Simulation summary

[GFN1-xTB (tight binding)] α-Sn (Fd-3m): unit cell volume = 275.5 Å³, number of atoms in the cell = 8, volume per atom = 34.44 Å³
[PBEsol] ScSbGa2O6 (R3): unit cell volume (hexagonal axes) = 672.7 Å³, number of atoms in the cell = 60
[r²SCAN-L] tetragonal CaFePN (P4/nmm, no. 129): unit cell volume = 107.0 Å³, number of formula units Z = 2
[LDA] trigonal SrMg2Bi2 (P-3m1, no. 164): unit-cell volume = 152.8 Å³, number of formula units Z = 1
[HSE06+D3] monoclinic C18H10Br2N2 (P2_1/c, no. 14): volume of the unit cell (Z = 2) = 701.3 Å³, volume per atom = 10.96 Å³
[r2SCAN] rhombohedral Zr5Si4 (R-3m, no. 166): unit cell volume (hexagonal axes, 27 atoms) = 547.9 Å³
[rev-vdW-DF2] BeBr2 (Ibam): volume of the conventional unit cell (Z = 4) = 312.3 Å³
[HSEsol] hexagonal KBC (P6_3/mmc, no. 194): volume of the unit cell (6 atoms) = 67.36 Å³
[LDA] Nb2Mo4IrPt (Pm): cell volume V = 123.4 Å³, number of atoms in the cell = 8
[rVV10] monoclinic Pd3Te3Se (Cm, no. 8): unit-cell volume = 666.1 Å³, number of formula units Z = 4
[LAK] hexagonal HfMoN2 (P-6m2, no. 187): cell volume V = 44.83 Å³, number of atoms in the cell = 4
[r²SCAN+SOC] orthorhombic RuNbCN (Amm2, no. 38): unit cell volume = 168.7 Å³, number of atoms in the cell = 16
[r2SCAN] orthorhombic MgAg3Sn (Cmcm, no. 63): volume of the conventional unit cell = 382.8 Å³, number of atoms in the cell = 20, volume per atom = 19.14 Å³
[HSEsol] HfZr3Al4 (Cm): volume of the conventional unit cell = 303.6 Å³, number of atoms in the cell = 16
[r2SCAN] tetragonal Li5GaN4 (I-4m2, no. 119): conventional cell volume (20 atoms) = 193.2 Å³, volume per atom = 9.660 Å³
[r2SCAN] hexagonal ordered Cs2Rb0.5K0.5Sb (P-62m, no. 189): volume of the unit cell (24 atoms) = 1255 Å³
[r2SCAN] rhombohedral Ta2Cr2C3 (R-3m, no. 166): volume of the conventional unit cell (hexagonal axes) = 235.2 Å³, number of atoms in the cell = 21
[r²SCAN+U] tetragonal BeTi2B2O8 (I-42m, no. 121): volume of the unit cell (52 atoms) = 434.7 Å³
[r2SCAN] Al8C2S7O (Cm): unit cell volume = 668.4 Å³, number of formula units Z = 2, volume per atom = 18.57 Å³
[HSE06] Hf6Se5S (P-62m): unit cell volume (Z = 1) = 224.4 Å³
[PBEsol] rhombohedral LiMoC2 (R-3m, no. 166): volume of the unit cell (hexagonal axes) = 123.5 Å³, number of atoms in the cell = 12
[Stillinger-Weber (force field)] CdHgSTe (P3m1): unit cell volume = 116.5 Å³, number of atoms in the cell = 4, volume per atom = 29.11 Å³
[TM] SrNbS3 (Pm-3m): unit-cell volume (5 atoms) = 111.7 Å³
[r²SCAN+D4] HfTeSe4 (Cmc21): volume of the conventional unit cell = 674.9 Å³, number of atoms in the cell = 24
[PBEsol] hexagonal TaNb5N6 (P-6m2, no. 187): unit cell volume = 125.2 Å³, number of formula units Z = 1, volume per atom = 10.44 Å³
[LDA] L12 Fe3Ge: unit cell volume (4 atoms) = 44.51 Å³, volume per atom = 11.13 Å³
[r2SCAN] Ti3Ga (Pmmn): cell volume V = 130.1 Å³, number of formula units Z = 2
[r²SCAN+rVV10] Co3MnSe4 (P-4m2): unit cell volume = 1728 Å³, number of atoms in the cell = 80
[r²SCAN+U] RbPu2Br6 (P-31m): conventional cell volume = 373.9 Å³, number of formula units Z = 1, volume per atom = 41.54 Å³
[rev-vdW-DF2] KRhTe2 (P-3m1): conventional cell volume (Z = 1) = 115.4 Å³, volume per atom = 28.86 Å³
[PBEsol] HfNiSi3 (Cmmm): conventional cell volume (20 atoms) = 291.1 Å³
[r²SCAN+D3(BJ)-ATM] tetragonal W2Al5 (P4/mbm, no. 127): unit cell volume (14 atoms) = 224.9 Å³, volume per atom = 16.07 Å³